Simulation summary

At the RPBE level, trigonal AgCuIn (P3m1, No. 156) shows a conventional cell volume of 56.11 Å³ and a number of formula units Z of 1.

At the DFT-r2SCAN level, Zr6NiC4 (Cmcm) shows a unit cell volume of 651.6 Å³ and a number of atoms in the cell of 44.

At the MACE-MPA-0 (machine-learned potential) level, orthorhombic La4Pt4Sb3As (Imm2, No. 44) shows a cell volume of 607.9 Å³ and a number of atoms in the cell of 24.

At the r2SCAN+D3(BJ)-ATM level, rhombohedral Mg3In2O6 (R3m, No. 160) shows a unit cell volume (hexagonal axes) of 417.5 Å³, a number of formula units Z of 3 and a volume per atom of 12.65 Å³.

At the r2SCAN+rVV10 level, FeSc4Br5 (P42/nnm) shows a conventional cell volume (Z = 8) of 1917 Å³.

At the DFT-PBE level, zinc-blende ZnSe (F-43m, No. 216) shows a unit-cell volume (Z = 4) of 188.5 Å³.

According to DFT-r2SCAN, tetragonal MnPt5P (P4/mmm, No. 123) has a cell volume V of 106.0 Å³, a number of atoms in the cell of 7 and a volume per atom of 15.14 Å³.

According to DFT-HSE06, SrYCuS3 (Cmcm) has a unit-cell volume (Z = 4) of 524.2 Å³ and a volume per atom of 21.84 Å³.

At the DFT-r2SCAN level, cubic LiYAuIn (F-43m, No. 216) shows a unit cell volume (Z = 4) of 317.6 Å³.

According to r2SCAN+rVV10, orthorhombic CsNaS3 (Cmc21, No. 36) has a cell volume V (Z = 4) of 548.8 Å³.

At the SevenNet-0 (machine-learned potential) level, Rb2AgHoF6 (P4/mmm) shows a cell volume V of 202.1 Å³, a number of formula units Z of 1 and a volume per atom of 20.21 Å³.

At the DFT-r2SCAN level, monoclinic Mo4PdAuN2 (P2/m, No. 10) shows a cell volume of 208.0 Å³ and a number of formula units Z of 2.